Calculated properties

Task: estimate the PBEsol on HSE06 bands + SOC result for hole-type charge carriers in Föppl-structure lithium peroxide (remark: At their thermal speed the carriers would travel less than 0.5 nm between collisions, so transport in bands, which the calculation assumes, doesn't hold).
Answer: drift mobility along the a axis at 300 K 3.1 cm²/(V s) and drift mobility μ$_{c}$ along c at T = 300 K 4.5 cm²/(V s)